Computed values

Au2Bi3 [C2/c] by r²SCAN+rVV10 → ΔE_hull 60 meV per atom, E_coh 3.00 eV/atom, density of states at the Fermi energy 0.43 per eV per atom, bare linear specific-heat coefficient γb 5.00 mJ/(mol K²), calculated density 12.31 g/cm³, formation enthalpy with spin-orbit coupling 0.095 eV/atom
Ti5Ge [P-62m] by r2SCAN → ΔE_hull 105 meV per atom, E_coh 4.78 eV/atom, density of states at the Fermi energy 0.87 per eV per atom, bare linear specific-heat coefficient γb 12.30 mJ/(mol K²), calculated density 5.22 g/cm³
GaCo6Sc12 [Im-3] by r2SCAN → ΔE_hull 63 meV per atom, E_coh 4.40 eV/atom, density of states at the Fermi energy 0.65 per eV per atom, bare linear specific-heat coefficient γb 28.9 mJ/(mol K²), calculated density 4.49 g/cm³
Ti2Ir2Sn [P4/mbm] by r2SCAN → ΔE_hull 62 meV per atom, E_coh 6.13 eV/atom, density of states at the Fermi energy 0.17 per eV per atom, bare linear specific-heat coefficient γb 2.05 mJ/(mol K²), calculated density 12 g/cm³, formation enthalpy with spin-orbit coupling -0.746 eV/atom
Cu4YSrBaO8 [Amm2] by r2SCAN → ΔE_hull 12 meV per atom, E_coh 4.98 eV/atom, density of states at the Fermi energy 0.16 per eV per atom, bare linear specific-heat coefficient γb 5.5 mJ/(mol K²), calculated density 5.90 g/cm³
Co4FeGe [C2/m] by r2SCAN → ΔE_hull 89 meV per atom, E_coh 4.62 eV/atom, density of states at the Fermi energy 0.72 per eV per atom, bare linear specific-heat coefficient γb 10.26 mJ/(mol K²), calculated density 8.78 g/cm³
Tl2CuAuSe4 [I-4] by r²SCAN+rVV10 → ΔE_hull 88 meV per atom, E_coh 3.11 eV/atom, density of states at the Fermi energy 0.04 per eV per atom, bare linear specific-heat coefficient γb 0.80 mJ/(mol K²), calculated density 7.64 g/cm³, formation enthalpy with spin-orbit coupling -0.171 eV/atom
FeRhPdCu [F-43m] by r2SCAN → ΔE_hull 49 meV per atom, E_coh 4.67 eV/atom, density of states at the Fermi energy 0.30 per eV per atom, bare linear specific-heat coefficient γb 2.88 mJ/(mol K²), calculated density 10.32 g/cm³
PuThBr5 [P21/m] by r²SCAN+rVV10 → ΔE_hull 39 meV per atom, E_coh 4.31 eV/atom, density of states at the Fermi energy 0.51 per eV per atom, bare linear specific-heat coefficient γb 8.47 mJ/(mol K²), calculated density 6.93 g/cm³, formation enthalpy with spin-orbit coupling -1.782 eV/atom
Pd3MnSr2Ge4 [P-4m2] by r2SCAN → ΔE_hull 37 meV per atom, E_coh 4.10 eV/atom, density of states at the Fermi energy 0.41 per eV per atom, bare linear specific-heat coefficient γb 9.8 mJ/(mol K²), calculated density 6.99 g/cm³
Ca2Bi4Sb [I4/mmm] by r²SCAN+rVV10 → ΔE_hull 129 meV per atom, E_coh 2.95 eV/atom, density of states at the Fermi energy 0.48 per eV per atom, bare linear specific-heat coefficient γb 7.91 mJ/(mol K²), calculated density 7.75 g/cm³, formation enthalpy with spin-orbit coupling -0.454 eV/atom
MgHfBi [P4/nmm] by r2SCAN → ΔE_hull 0.0 meV per atom, E_coh 3.76 eV/atom, density of states at the Fermi energy 0.24 per eV per atom, bare linear specific-heat coefficient γb 1.74 mJ/(mol K²), calculated density 9.54 g/cm³, formation enthalpy with spin-orbit coupling -0.279 eV/atom
SrNi2Zn [R3m] by r2SCAN → ΔE_hull 36 meV per atom, E_coh 3.28 eV/atom, density of states at the Fermi energy 0.74 per eV per atom, bare linear specific-heat coefficient γb 6.96 mJ/(mol K²), calculated density 5.82 g/cm³
SnIn3S6 [P21/m] by r²SCAN+rVV10 → ΔE_hull 87 meV per atom, E_coh 3.61 eV/atom, density of states at the Fermi energy 0.09 per eV per atom, bare linear specific-heat coefficient γb 2.1 mJ/(mol K²), calculated density 5.04 g/cm³, formation enthalpy with spin-orbit coupling -0.620 eV/atom
Au6Pd3Mn2 [C2/m] by r2SCAN → ΔE_hull 12 meV per atom, E_coh 3.85 eV/atom, density of states at the Fermi energy 0.33 per eV per atom, bare linear specific-heat coefficient γb 8.5 mJ/(mol K²), calculated density 14.9 g/cm³, formation enthalpy with spin-orbit coupling -0.290 eV/atom
MgCr7(SO4)12 [P1] by r²SCAN+U → ΔE_hull 8 meV per atom, density of states at the Fermi energy 0.22 per eV per atom, bare linear specific-heat coefficient γb 34.7 mJ/(mol K²), calculated density 3.02 g/cm³